| Crystal | Symmetry | Case | Theory | Result |
|---|---|---|---|---|
| NaCa2Al2(PO4)2(OH)F4·2H2O | P21/m | at 300 K | DFT-r2SCAN | upper cut-off frequency enclosing 50% of the integrated spectral thermal conductivity κ(ω) for 100 nm grains 73 cm-1; upper cut-off frequency enclosing 90% of the integrated spectral thermal conductivity κ(ω) for 100 nm grains 219 cm-1 |
| NaCO₂Br | C2/m, No. 12 | - | r²SCAN shifted to the HSE06 gap | refractive index along the b axis at 589 nm 1.50; RI at 589 nm (54° from the c axis) 1.51; principal refractive index at 589 nm (30° from a) 1.70 |
| RbGeSbTe₃ | P2₁/m, No. 11 | - | r²SCAN+rVV10 | electron effective mass along [010] 0.12 m₀; electron effective mass me* at 3° from a 0.68 m₀; effective mass of electrons at an angle of 3° to the normal of the ab plane 3.9 m₀ |
| Zr2CoNiSb2 | I-42d | - | DFT-r2SCAN | calculated band-gap energy (incl. SOC) 0.00 eV |
| MgNi4O8 | R-3m | - | GW (G0W0@r²SCAN) | VBM quasiparticle weight Z 0.56; quasiparticle weight at the conduction band minimum 0.66 |
| K₂Co(H₂P₂O₇)₂·2H₂O | P1̄, No. 2 | - | r²SCAN+U | highest phonon frequency ω_max 3458 cm-1; maximum ωLO(Γ) 3458 cm-1; phonon band center 772 cm-1; Debye characteristic temperature from the first moment of the phonon spectrum 1481 K; max. phononic bandgap width 865 cm-1; vibrational energy at 0 K 143.6 meV per atom |
| AgPbUS4 | Imma | - | r²SCAN+rVV10 | electron DOS mass mde 7.4 m₀; effective DOS Nc (T = 300 K) 5e+20 cm^-3; energy separation to the next conduction band of the same spin 0.00 eV; effective hole mass 0.97 m₀; density of states effective mass of holes 1.0 m₀; effective density of states in the valence band at 300 K 2.6e+19 cm^-3 |
| Nd₂AlO₃N | I4mm, No. 107 | - | DFT-r2SCAN | 5d-projected electron count per Nd site in the occupied bands 1.3; Nd 5d-band center vs. VBM (occupied states) -2.98 eV; 3p-projected electron count per Al site in the occupied bands 0.7; Al 3p-band center vs. VBM (occupied states) -5.00 eV; 2p-projected electron count per O site in the occupied bands 5.0; O 2p-band center vs. VBM (occupied states) -3.71 eV |